## SrCeScO4 [Cmc21]
r2SCAN+U results
absolute difference between majority- and minority-spin VBM energies: 2.07 eV
spin splitting between the conduction band edges: 0.46 eV

## Na2MnCl6 [#148]
r2SCAN+U+rVV10 results
absolute difference between majority- and minority-spin VBM energies: 0.12 eV
spin splitting between the conduction band edges: 1.88 eV

## NpSe2I12 [#166]
r2SCAN+rVV10 results
absolute difference between majority- and minority-spin VBM energies: 0.08 eV
spin splitting between the conduction band edges: 0.28 eV

## Tl2Cu(SeO4)2·6H2O Tutton's salt
r2SCAN+U results
absolute difference between majority- and minority-spin VBM energies: 0.18 eV
spin splitting between the conduction band edges: 1.74 eV

## Rb3PbCr2Br9 [#8]
r2SCAN+U+rVV10 results
absolute difference between majority- and minority-spin VBM energies: 1.66 eV
spin splitting between the conduction band edges: 1.97 eV

## Cs2Ce2PaS6 [#12]
r2SCAN+rVV10 results
absolute difference between majority- and minority-spin VBM energies: 2.34 eV
spin splitting between the conduction band edges: 0.26 eV

## Sr12Mn6O23 [P-1]
r2SCAN+U results
absolute difference between majority- and minority-spin VBM energies: 0.06 eV
spin splitting between the conduction band edges: 0.61 eV

## C16H20Cl2FeMnN6O2 [P-1]
r2SCAN+rVV10 results
absolute difference between majority- and minority-spin VBM energies: 0.30 eV
spin splitting between the conduction band edges: 0.00 eV

## CsV3O(PO4)(P2O7)2 [#8]
r2SCAN+U results
absolute difference between majority- and minority-spin VBM energies: 1.28 eV
spin splitting between the conduction band edges: 0.88 eV

## C7H7ClCoN2O4 [#15]
r2SCAN+rVV10 results
absolute difference between majority- and minority-spin VBM energies: 0.45 eV
spin splitting between the conduction band edges: 1.47 eV

## Na4La3NpTe8 [R-3m]
r2SCAN+rVV10 results
absolute difference between majority- and minority-spin VBM energies: 0.62 eV
spin splitting between the conduction band edges: 0.14 eV

## Zn2CoPoO6 [#15]
r2SCAN+U results
absolute difference between majority- and minority-spin VBM energies: 0.11 eV
spin splitting between the conduction band edges: 0.02 eV

## Mn3CrO8 [R-3m]
r2SCAN+U+rVV10 results
absolute difference between majority- and minority-spin VBM energies: 0.52 eV
spin splitting between the conduction band edges: 1.51 eV

## Bi2NiMnO6 [#14]
r2SCAN+U results
absolute difference between majority- and minority-spin VBM energies: 0.13 eV
spin splitting between the conduction band edges: 1.16 eV

## K2NaCrF6 [Fm-3m]
r2SCAN+U results
absolute difference between majority- and minority-spin VBM energies: 2.28 eV
spin splitting between the conduction band edges: 0.85 eV

## SrMg2VF8 [#65]
r2SCAN+U results
absolute difference between majority- and minority-spin VBM energies: 4.59 eV
spin splitting between the conduction band edges: 0.17 eV

## Fe15O16 [P1]
r2SCAN+U results
absolute difference between majority- and minority-spin VBM energies: 0.06 eV
spin splitting between the conduction band edges: 0.17 eV

## Rb3ScU2Se6 [C2/m]
r2SCAN+rVV10 results
absolute difference between majority- and minority-spin VBM energies: 2.11 eV
spin splitting between the conduction band edges: 0.30 eV

## KLiNp2Cl8 [#2]
r2SCAN+U results
absolute difference between majority- and minority-spin VBM energies: 2.02 eV
spin splitting between the conduction band edges: 0.75 eV

## SrInUBr6 [#163]
r2SCAN+U results
absolute difference between majority- and minority-spin VBM energies: 1.21 eV
spin splitting between the conduction band edges: 0.32 eV

## C11H19Cl2FeN2PS [P-1]
r2SCAN+rVV10 results
absolute difference between majority- and minority-spin VBM energies: 1.42 eV
spin splitting between the conduction band edges: 0.63 eV

## Cs2KNp3S8 [#160]
r2SCAN+rVV10 results
absolute difference between majority- and minority-spin VBM energies: 0.60 eV
spin splitting between the conduction band edges: 1.01 eV